| crystal | space group | case | functional | remark | result | experiment |
|---|---|---|---|---|---|---|
| orthorhombic NbV2S | Cmcm | - | r2SCAN meta-GGA | - | mean Nb Bader volume 16.0 Å³; mean V Bader volume 11.5 Å³; mean S Bader volume 15.7 Å³ | - |
| cubic Li2RhGa | F-43m | - | r2SCAN meta-GGA | - | real part of the dielectric function at 633 nm -11; imaginary part of the dielectric function at 633 nm 14 | - |
| MnZr2S4 | Cm | - | r2SCAN meta-GGA | - | n(Mn 3d) per atom summed over filled states 5.5; occupied Mn 3d band centre relative to EF -3.31 eV; n(Zr 4d) per atom summed over filled states 2.8; n(S 3p) per atom summed over filled states 4.7; occupied S 3p band centre relative to EF -4.41 eV | - |
| trigonal ZrS2(0001) covered by 4H SiC(0001)A | - | - | r2SCAN+rVV10 | - | ideal work of separation (W_sep) 1.67 J m-2; minimum distance across the interface d_min 1.77 Å; potential step due to the interface dipole -0.63 eV | - |
| rhombohedral RbSmO2(10-14)/cubic AlP(110) heterojunction | - | - | r2SCAN+rVV10 with HSE06 band edges | 4f levels left out | Ev(RbSmO2) - Ev(AlP) -1.80 eV; Ec(RbSmO2) - Ec(AlP) 0.82 eV | - |
| monoclinic Tl2MgU2Se6 | C2/m | - | r2SCAN+rVV10 | - | computed Eg (with SOC) 0.00 eV | - |
| monoclinic Sr2BiScO6 | P21/c | Bi-on-Sc antisite defect (Bi_Sc) | HSE06 hybrid DFT | further charges may be stable | (2+/0) charge transition level above the VBM 2.11 eV; (2+/0) charge transition level below the CBM 1.60 eV | - |
| orthorhombic YSc4As5 | Immm | - | r2SCAN meta-GGA | - | reflectivity at 450 nm 40 %; reflectivity at 550 nm 41 %; reflectivity at 633 nm 42 %; reflectivity at 650 nm 42 % | - |
| Zr4BN2 | Cmcm | (001) surface, ending in half a plane of ZrB over Zr | r2SCAN meta-GGA | - | perpendicular relaxation of the outermost boron atoms away from the slab's central plane -0.59 Å; perpendicular relaxation of the outermost zirconium atoms away from the slab's central plane -0.11 Å | - |
| monoclinic Lu2Si2O7 | C2/m | Al substituting for Si (Al_Si) | HSE06 hybrid DFT | - | (0/-) charge transition level above the VBM 1.21 eV; (0/-) charge transition level below the CBM 5.32 eV | - |
| tetragonal BaAgIn2Sn | I4mm | - | r2SCAN meta-GGA | - | formation energy -0.50 eV per atom | - |
| Cu2Si | P-62m | - | r2SCAN+rVV10 | - | computed E_gap 0.00 eV | - |
| tetragonal Ba2SrCaCu | P4/mmm | - | r2SCAN meta-GGA | - | L* 82; a* (CIELAB colour) 0.00; yellowness (b*) 16; CIE 1976 a,b chroma 16 | - |
| Bi5SbWO12 | P1 | +4.5% biaxial strain in the (010) plane, other dimensions held | TPSS | - | computed E_gap 2.48 eV | - |
| enstatite (MgSiO3) | - | O vacancy (V_O), Wyckoff position 8c at (0.17, 0.2, 0.72), growth conditions giving the defect its lowest formation energy | r2SCAN with HSE06 band edges | further charges may be stable | formation energy (EF = Eg/2) 1.42 eV | - |
| ZrRhPtAu | Pmmm | - | r2SCAN meta-GGA | - | real part of the dielectric function at 633 nm 26; imaginary part of the dielectric function at 633 nm 41 | - |
| Sn(PF6)F | P1 | - | r2SCAN+rVV10 | - | me* at 16° from b 0.69 m0; conduction-band effective mass at 3° from the a axis 2.0 m0; effective electron mass at 16° to the ab-plane normal 3.2 m0 | - |
| β-GaO(OH) | Pmn21 | - | r2SCAN meta-GGA | signs depend on the cell's orientation | piezoelectric constant e15 -0.42 C/m²; piezoelectric constant e24 1.11 C/m²; piezoelectric constant e31 -0.05 C/m²; piezoelectric constant e32 1.28 C/m²; piezoelectric constant e33 1.94 C/m² | - |
| rhombohedral BN | - | T = 300 K | r2SCAN+rVV10 | - | third- to second-order force ratio F3/F2 in percent at classical thermal displacements 9; four-phonon scattering as a percentage of all scattering of heat-carrying phonons 8; wave-like tunneling share of κL in percent 0.00 | - |
| monoclinic Tl3Sc2SbS6 | C2/m | - | r2SCAN meta-GGA | - | energy separation between the two highest valence bands 0.44 eV | - |
| ReW3S4Se4 | Imm2 | - | MS0 | doubtful: it includes the strain energy of another functional's geometry | formation energy -0.50 eV per atom | - |
| monoclinic Sc4W2Zn3C3 | C2/c | - | r2SCAN meta-GGA | - | intraband plasma frequency 2.06 eV; vF,rms 2.36 ×10⁵ m/s; interconnect figure of merit ρλ 29.7 ×10⁻¹⁶ Ω m²; minimum plasma energy ħω_p 1.93 eV; maximum plasma frequency 2.25 eV; electrical resistivity times electron mean free path (ρ·λ) for transport along the best axis 24.4 ×10⁻¹⁶ Ω m² | - |
| titanite-type CaGe2O5 | C2/c | Ge vacancy (V_Ge), 4e site at (0, 0.69, 0.25), most favorable growth conditions for the defect | r2SCAN with HSE06 band edges | - | defect formation energy ΔHD,q (q = +3, EF = EV) 1.69 eV; defect formation energy ΔHD,q (q = +2, EF = EV) 2.17 eV; defect formation energy ΔHD,q (q = +1, EF = EV) 3.68 eV; defect formation energy ΔHD,q (q = 0, EF = EV) 5.67 eV; defect formation energy ΔHD,q (q = -1, EF = EV) 8.12 eV | - |
| triclinic FeSi4As4 | P1 | - | r2SCAN meta-GGA | signs depend on the cell's orientation | nonlinear optical coefficient d13 20.8 pm/V; nonlinear optical coefficient d11 -15.9 pm/V; nonlinear optical coefficient d22 -10.4 pm/V; nonlinear optical coefficient d14 -9.96 pm/V; nonlinear optical coefficient d33 -9.48 pm/V; nonlinear optical coefficient d16 -8.05 pm/V | - |
| I-42d SiO2(001) on P4/nmm AgLaOS(001) | - | - | r2SCAN+rVV10 with HSE06 band edges | - | Ev(SiO2) - Ev(AgLaOS) -3.46 eV; Ec(SiO2) - Ec(AgLaOS) 1.97 eV | - |
| monoclinic Rb2BaSnTe4 | P21/c | - | HSE06 hybrid DFT | - | computed Eg^dir 2.01 eV | - |
| SrCa2Si3O9 | P-1 | - | r2SCAN meta-GGA | - | effective hole mass mh parallel to [110] 1.1 m0; hole effective mass mh* at 14° to the [1−1−1] axis 45 m0 | - |
| LiSc2O3 | C2/m | spin-orbit: if heavy | r2SCAN with the coupling to phonons | - | r2SCAN electronic specific heat coefficient γ, including any spin-orbit correction 8.89 mJ/(mol K²) | - |
| monoclinic MnFeSi2O6 | C2/c | T = 600 K | r2SCAN+U | - | median speed of the phonons responsible for heat conduction along the easiest heat-flow direction 2.4 km s⁻¹; κ-weighted median phonon lifetime for transport along the most conductive direction 0.90 ps | - |
| tetragonal NaInSnS4 | I-4 | - | HSE06 hybrid DFT | - | computed Eg^dir 3.18 eV; computed Eg (with SOC) 3.17 eV; computed minimum vertical band gap in the presence of SOC 3.17 eV | NaInSnS4 (hexagonal): band gap = 2.4 eV |
| hexagonal Sc4C2BiSb | P-6m2 | - | r2SCAN meta-GGA | - | density of states at the Fermi level with spin-orbit coupling 0.28 per eV per atom | - |
| KB3S5 | P1 | -2.4% uniaxial strain along [010] | BEEF-vdW | - | mean atomic volume 21.2 Å^3/atom | - |